Crystal & Space group & Theory & Remark & Result \\
\hline
MoZn4In7Sn4Sb15Cl & #1 & r2SCAN+rVV10 & - & unit cell volume 1019 Å³; number of formula units Z 1 \\
CaCdAsBr & #187 & PET-OMAD-S (machine-learned potential) & - & volume of the unit cell (4 atoms) 119.4 Å³ \\
AuAlTe2 & #187 & PBE+D3(BJ) & - & unit-cell volume (Z = 3) 381.5 Å³; volume per atom 31.79 Å³ \\
Cd2SnSe4 & #74 & r2SCAN+rVV10 & - & volume of the unit cell 740.0 Å³; number of atoms in the cell 28 \\
NbW & #38 & SevenNet-l3i5 (machine-learned potential) & - & volume of the unit cell 273.4 Å³; number of atoms in the cell 16 \\
Ba4Ga & #87 & PET-MAD-S 1.6 (machine-learned potential) & - & conventional cell volume (Z = 2) 499.9 Å³ \\
RbLi2SeCl & #107 & DFT (PBEsol) & - & volume of the conventional unit cell (10 atoms) 236.0 Å³ \\
KAg3Cl4 & Pm-3m & DFT (PBEsol) & - & volume of the unit cell (8 atoms) 176.9 Å³; volume per atom 22.12 Å³ \\
SnSi6CGe6 & #8 & PET-OMAD-S (machine-learned potential) & - & volume of the conventional unit cell (Z = 2) 558.5 Å³ \\
Dy2Ga2Al & C2/m & r2SCAN meta-GGA & - & unit cell volume 430.2 Å³; number of formula units Z 4 \\
Rb2KCdCl5 & #71 & r2SCAN+rVV10 & - & unit-cell volume (18 atoms) 570.1 Å³ \\
Mg3O2Se & #164 & DFT (PBE) & - & cell volume (6 atoms) 78.32 Å³ \\
β-lithium aluminide & #227 & rVV10 & - & cell volume V (Z = 8) 255.4 Å³ \\
InAl3P3As & #156 & rVV10 & - & volume of the unit cell 184.2 Å³; number of formula units Z 1 \\
NaCu5S3 & #63 & r2SCAN meta-GGA & - & unit cell volume (36 atoms) 602.3 Å³ \\
AuScO2 & #166 & HSE06 hybrid DFT & - & unit cell volume (hexagonal axes, 12 atoms) 165.7 Å³ \\
Ba3RhAs3 & #194 & r2SCAN meta-GGA & - & volume of the unit cell 494.9 Å³; number of formula units Z 2 \\
TiMn2 & #139 & r2SCAN meta-GGA & - & cell volume (Z = 2) 72.84 Å³ \\
Ga6N2P2SbAs & #1 & HSE06 hybrid DFT & - & cell volume V 220.7 Å³; number of formula units Z 1 \\
cinnabar-type HgSe & P3121 & SCAN & - & cell volume V 168.2 Å³; number of formula units Z 3 \\
BaCF & #12 & r2SCAN meta-GGA & - & volume of the unit cell (Z = 4) 258.1 Å³; volume per atom 21.51 Å³ \\
LaRuIrB2 & #119 & PET-OMat-S (machine-learned potential) & - & unit cell volume (10 atoms) 159.0 Å³ \\
MgHf4Zn5 & P4/mmm & PET-MAD-S 1.6 (machine-learned potential) & doubtful: it relaxed to a cell whose proportions differ from the given one's by over 8% & conventional cell volume (10 atoms) 175.7 Å³ \\
BCl & P42/nmc & PET-OMat-S+D3(BJ) (machine-learned potential) & - & cell volume V 350.9 Å³; number of atoms in the cell 16; volume per atom 21.93 Å³ \\